{"compound": "LiAlCr2V2O8", "space_group": "Imm2", "method": "r²SCAN+U", "total magnetic moment per formula unit [μB]": 2.00}
{"compound": "Tc3C", "space_group": "R-3m", "method": "r2SCAN", "total magnetic moment per formula unit [μB]": 0.00}